Compound, Space group, Functional, Result
Sr2Au4Zn3Sn, #115, r²SCAN, Sr 4d partial density of states at the Fermi level per eV per Sr atom 0.47; Au 5d partial density of states at the Fermi level per eV per Au atom 0.055; Zn 3d partial density of states at the Fermi level per eV per Zn atom 0.006; Sn 5s partial density of states at the Fermi level per eV per Sn atom 0.024; Sn 5p partial density of states at the Fermi level per eV per Sn atom 0.52
cubic Laves phase GdRh2, -, r²SCAN, Gd 5d partial density of states at the Fermi level per eV per Gd atom 0.32; Gd 4f partial density of states at the Fermi level per eV per Gd atom 0.017; Rh 4d partial density of states at the Fermi level per eV per Rh atom 0.49
AuVTe4, #14, r²SCAN+rVV10, Au 5d partial density of states at the Fermi level per eV per Au atom 0.24; V 3d partial density of states at the Fermi level per eV per V atom 0.61; Te 5s partial density of states at the Fermi level per eV per Te atom 0.015; Te 5p partial density of states at the Fermi level per eV per Te atom 0.26
Sc2Mg5Zr, #38, r²SCAN, Sc 3d partial density of states at the Fermi level per eV per Sc atom 1.01; Zr 4d partial density of states at the Fermi level per eV per Zr atom 1.19
Th3Al2, #127, r²SCAN, Th 6d partial density of states at the Fermi level per eV per Th atom 1.20; Th 5f partial density of states at the Fermi level per eV per Th atom 0.35; Al 3p partial density of states at the Fermi level per eV per Al atom 0.55
LaAgSi, #71, r²SCAN, La 5d partial density of states at the Fermi level per eV per La atom 0.38; La 4f partial density of states at the Fermi level per eV per La atom 0.031; Ag 4d partial density of states at the Fermi level per eV per Ag atom 0.023; Si 3p partial density of states at the Fermi level per eV per Si atom 0.075
Rh5Ir2Pt, I4/mmm, r²SCAN, Rh 4d partial density of states at the Fermi level per eV per Rh atom 1.16; Ir 5d partial density of states at the Fermi level per eV per Ir atom 0.93; Pt 5d partial density of states at the Fermi level per eV per Pt atom 0.80
TiCu5, #65, r²SCAN, Ti 3d partial density of states at the Fermi level per eV per Ti atom 2.35; Cu 3d partial density of states at the Fermi level per eV per Cu atom 0.18
CoNi2IrAl4, #166, r²SCAN, Co 3d partial density of states at the Fermi level per eV per Co atom 0.41; Ni 3d partial density of states at the Fermi level per eV per Ni atom 0.50; Ir 5d partial density of states at the Fermi level per eV per Ir atom 0.48; Al 3p partial density of states at the Fermi level per eV per Al atom 0.15
SrCu2GaS4, I-42m, r²SCAN, Sr 4d partial density of states at the Fermi level per eV per Sr atom 0.033; Cu 3d partial density of states at the Fermi level per eV per Cu atom 0.53; Ga 4s partial density of states at the Fermi level per eV per Ga atom 0.005; Ga 4p partial density of states at the Fermi level per eV per Ga atom 0.034; S 3p partial density of states at the Fermi level per eV per S atom 0.30
Sc4GaAl3, R-3m, r²SCAN, Sc 3d partial density of states at the Fermi level per eV per Sc atom 0.51; Ga 4s partial density of states at the Fermi level per eV per Ga atom 0.031; Ga 4p partial density of states at the Fermi level per eV per Ga atom 0.10; Al 3p partial density of states at the Fermi level per eV per Al atom 0.10
YFeGe2, Pnma, r²SCAN, Y 4d partial density of states at the Fermi level per eV per Y atom 0.28; Fe 3d partial density of states at the Fermi level per eV per Fe atom 0.73; Ge 4s partial density of states at the Fermi level per eV per Ge atom 0.014; Ge 4p partial density of states at the Fermi level per eV per Ge atom 0.12
Ag5AuTe3, #15, r²SCAN, Ag 4d partial density of states at the Fermi level per eV per Ag atom 0.007; Au 5d partial density of states at the Fermi level per eV per Au atom 0.015; Te 5s partial density of states at the Fermi level per eV per Te atom 0.006; Te 5p partial density of states at the Fermi level per eV per Te atom 0.058
Sr2Cu5Al5, Amm2, r²SCAN, Sr 4d partial density of states at the Fermi level per eV per Sr atom 0.54; Cu 3d partial density of states at the Fermi level per eV per Cu atom 0.073; Al 3p partial density of states at the Fermi level per eV per Al atom 0.33
ScAg2Al, #225, r²SCAN, Sc 3d partial density of states at the Fermi level per eV per Sc atom 0.82; Ag 4d partial density of states at the Fermi level per eV per Ag atom 0.058; Al 3p partial density of states at the Fermi level per eV per Al atom 0.33
ZrCo3B2, #166, r²SCAN, Zr 4d partial density of states at the Fermi level per eV per Zr atom 0.40; Co 3d partial density of states at the Fermi level per eV per Co atom 0.48; B 2p partial density of states at the Fermi level per eV per B atom 0.13
Rb3KZn2F9, #164, r²SCAN, Zn 3d partial density of states at the Fermi level per eV per Zn atom 0.58; F 2p partial density of states at the Fermi level per eV per F atom 0.31
MgCu5Au7, #44, r²SCAN, Cu 3d partial density of states at the Fermi level per eV per Cu atom 0.10; Au 5d partial density of states at the Fermi level per eV per Au atom 0.075
In6SbO12, R-3, r²SCAN, In 5s partial density of states at the Fermi level per eV per In atom 0.004; In 5p partial density of states at the Fermi level per eV per In atom 0.005; Sb 5s partial density of states at the Fermi level per eV per Sb atom 0.00; Sb 5p partial density of states at the Fermi level per eV per Sb atom 0.002; O 2p partial density of states at the Fermi level per eV per O atom 0.62
PuPd6Hg, #123, r²SCAN, Pu 6d partial density of states at the Fermi level per eV per Pu atom 0.42; Pu 5f partial density of states at the Fermi level per eV per Pu atom 0.56; Pd 4d partial density of states at the Fermi level per eV per Pd atom 0.20; Hg 5d partial density of states at the Fermi level per eV per Hg atom 0.039
Sc2ZrZn2, #63, r²SCAN, Sc 3d partial density of states at the Fermi level per eV per Sc atom 1.05; Zr 4d partial density of states at the Fermi level per eV per Zr atom 1.30; Zn 3d partial density of states at the Fermi level per eV per Zn atom 0.021
Ti4AgIn3, #139, r²SCAN, Ti 3d partial density of states at the Fermi level per eV per Ti atom 0.55; Ag 4d partial density of states at the Fermi level per eV per Ag atom 0.067; In 5s partial density of states at the Fermi level per eV per In atom 0.006; In 5p partial density of states at the Fermi level per eV per In atom 0.11
Sm2Ru5Ga9, I4/mmm, r²SCAN, Sm 5d partial density of states at the Fermi level per eV per Sm atom 0.17; Ru 4d partial density of states at the Fermi level per eV per Ru atom 0.37; Ga 4s partial density of states at the Fermi level per eV per Ga atom 0.008; Ga 4p partial density of states at the Fermi level per eV per Ga atom 0.082
Li4Pt3Si, #155, r²SCAN, Pt 5d partial density of states at the Fermi level per eV per Pt atom 0.20; Si 3p partial density of states at the Fermi level per eV per Si atom 0.56
Zr3NiIr2Zn3, #189, r²SCAN, Zr 4d partial density of states at the Fermi level per eV per Zr atom 0.99; Ni 3d partial density of states at the Fermi level per eV per Ni atom 0.44; Ir 5d partial density of states at the Fermi level per eV per Ir atom 0.36; Zn 3d partial density of states at the Fermi level per eV per Zn atom 0.013
Ta6FeAs2, #189, r²SCAN, Ta 5d partial density of states at the Fermi level per eV per Ta atom 0.69; Fe 3d partial density of states at the Fermi level per eV per Fe atom 0.74; As 4s partial density of states at the Fermi level per eV per As atom 0.021; As 4p partial density of states at the Fermi level per eV per As atom 0.12
BaMg4Ag2, #136, r²SCAN, Ba 5d partial density of states at the Fermi level per eV per Ba atom 1.11; Ag 4d partial density of states at the Fermi level per eV per Ag atom 0.028
Cr6Rh5Ir, Immm, r²SCAN, Cr 3d partial density of states at the Fermi level per eV per Cr atom 0.95; Rh 4d partial density of states at the Fermi level per eV per Rh atom 0.71; Ir 5d partial density of states at the Fermi level per eV per Ir atom 0.76
La2Pd2GeAs, #187, r²SCAN, As 4p partial density of states at the Fermi level per eV per As atom 0.28
Y3ScAg4, #123, r²SCAN, Y 4d partial density of states at the Fermi level per eV per Y atom 0.77; Sc 3d partial density of states at the Fermi level per eV per Sc atom 0.97; Ag 4d partial density of states at the Fermi level per eV per Ag atom 0.056
VCr5Ge2, P-4m2, r²SCAN, V 3d partial density of states at the Fermi level per eV per V atom 0.60; Cr 3d partial density of states at the Fermi level per eV per Cr atom 0.89; Ge 4s partial density of states at the Fermi level per eV per Ge atom 0.008; Ge 4p partial density of states at the Fermi level per eV per Ge atom 0.078
VFeZn, #107, r²SCAN, V 3d partial density of states at the Fermi level per eV per V atom 0.63; Fe 3d partial density of states at the Fermi level per eV per Fe atom 1.23; Zn 3d partial density of states at the Fermi level per eV per Zn atom 0.019